Computed values

r²SCAN+rVV10 with HSE06 band edges run on BaPdS2(010)/BaSiO3(001) heterojunction finished: valence offset (film less substrate) = 2.42 eV, conduction offset (film less substrate) = -2.84 eV
HSE06 run on AgGaSe2(110)/CdGeAs2(110) heterojunction (remark: not checked against measurements) finished: valence offset (film less substrate) = -0.65 eV, conduction offset (film less substrate) = 0.29 eV
r²SCAN+rVV10 with HSE06 band edges run on SrGeTeO6(0001)/LiCoO2(0001) heterojunction finished: valence offset (film less substrate) = -2.69 eV, conduction offset (film less substrate) = -1.70 eV
r²SCAN+rVV10 with HSE06 band edges run on MgS(100)/Y2O3(110) heterojunction finished: valence offset (film less substrate) = 1.25 eV, conduction offset (film less substrate) = -0.592 eV